Computed values

According to PBEsol, AlScN2 (P-4m2, #115) has a cell volume V of 49.22 Å³ and a number of formula units Z of 1.
According to r2SCAN, Cu4Ru (R-3m, #166) has a cell volume (hexagonal axes) of 181.4 Å³ and a number of formula units Z of 3.
At the r2SCAN level, VBa2Cl6 (P21/c, #14) shows a cell volume of 502.2 Å³, a number of formula units Z of 2 and a volume per atom of 27.90 Å³.
At the LDA level, SnCoGe (F-43m, #216) shows a conventional cell volume of 198.5 Å³, a number of formula units Z of 4 and a volume per atom of 16.54 Å³.
According to PET-OMAD-S (machine-learned potential), Zn2Ag5Mg (I4/mmm, #139) has a volume of the unit cell (16 atoms) of 257.2 Å³.
According to PBEsol, Ga5InAs3Sb3 (Cm, #8) has a unit cell volume of 635.0 Å³, a number of formula units Z of 2 and a volume per atom of 26.46 Å³.
At the PBEsol level, Sn2LiNaCl6 (R3, #146) shows a volume of the conventional unit cell (hexagonal axes) of 781.9 Å³ and a number of formula units Z of 3.
According to PBEsol, Pt2Al3 (R-3m) has a unit-cell volume (hexagonal axes, 15 atoms) of 225.7 Å³.
According to r2SCAN, Hf3SiO8 (Immm, #71) has a conventional cell volume of 271.2 Å³ and a number of atoms in the cell of 24.
At the PET-MAD-S 1.6 (machine-learned potential) level, TiZrSi2Se2 (P4mm, #99) shows a cell volume of 105.9 Å³ and a number of atoms in the cell of 6.
According to rVV10, α-Bi2SeO5 has a cell volume of 1051 Å³, a number of formula units Z of 8 and a volume per atom of 16.43 Å³.
At the PBEsol level, lanthanum copper oxytelluride (LaCuOTe) (P4/nmm, #129) shows a conventional cell volume (8 atoms) of 156.8 Å³ and a volume per atom of 19.60 Å³.
At the r2SCAN+U level, IrFeCa2O6 (C2/m, #12) shows a volume of the unit cell (Z = 2) of 229.6 Å³.
According to HSE06, BaSnGeSbAs (P42) has a unit cell volume of 634.8 Å³ and a number of formula units Z of 4.
According to PBEsol, Ga5AlN6 (Cmmm) has a unit cell volume (Z = 2) of 221.2 Å³ and a volume per atom of 9.218 Å³.
At the r2SCAN level, Pa2IrS6 (P21/c) shows a unit-cell volume of 366.5 Å³, a number of formula units Z of 2 and a volume per atom of 20.36 Å³.
According to r2SCAN, Co5Nb (F-43m, #216) has a volume of the unit cell (Z = 4) of 287.8 Å³ and a volume per atom of 11.99 Å³.
At the r2SCANh level, HgLiPO4 (Pnma, #62) shows a unit cell volume of 334.3 Å³ and a number of atoms in the cell of 28.
According to r2SCAN, Al2Be2O5 (C2/c, #15) has a unit cell volume (Z = 4) of 286.6 Å³.
According to PET-MAD-S 1.6 (machine-learned potential), Al3Sc5N8 (P3m1, #156) has a unit cell volume of 205.4 Å³, a number of formula units Z of 1 and a volume per atom of 12.84 Å³.
According to PBEsol, GaScLi2Se4 (I-4, #82) has a volume of the unit cell (16 atoms) of 391.4 Å³ and a volume per atom of 24.46 Å³.
At the r2SCAN level, Al5Pt3Ba (Cmcm, #63) shows a unit cell volume of 692.3 Å³, a number of formula units Z of 4 and a volume per atom of 19.23 Å³.
At the WC level, Ir3Si (I4/mcm, #140) shows a cell volume (16 atoms) of 219.2 Å³ and a volume per atom of 13.70 Å³.
According to r2SCAN, Al6GaCu (P4/mmm, #123) has a volume of the unit cell (8 atoms) of 122.8 Å³.
At the r2SCAN+rVV10 level, HfPuCl6 (C2/m, #12) shows a unit cell volume of 438.1 Å³, a number of formula units Z of 2 and a volume per atom of 27.38 Å³.
At the r2SCAN level, SnYSr2N3 (I-42m, #121) shows a volume of the unit cell (Z = 8) of 1087 Å³.
According to r2SCAN+rVV10, SnCd4S3Te2 (R3m, #160) has a unit cell volume (hexagonal axes) of 714.1 Å³ and a number of formula units Z of 3.
According to r2SCAN+rVV10, Cd9Ga4Te11 (Pmm2) has a volume of the conventional unit cell of 787.9 Å³ and a number of formula units Z of 1.
According to PBEsol, B2 FeCo (Pm-3m) has a conventional cell volume (2 atoms) of 21.94 Å³.
According to vdW-DF-cx, Ba2Lu2O5 (P4/mmm) has a unit cell volume of 152.9 Å³, a number of atoms in the cell of 9 and a volume per atom of 16.98 Å³.
At the PBEsol level, PdNbTi2 (Fm-3m, #225) shows a cell volume (16 atoms) of 249.2 Å³.
According to r2SCAN+D3(BJ), calcium astatide (CaAt2) (P-3m1, #164) has a volume of the unit cell (3 atoms) of 130.7 Å³ and a volume per atom of 43.56 Å³.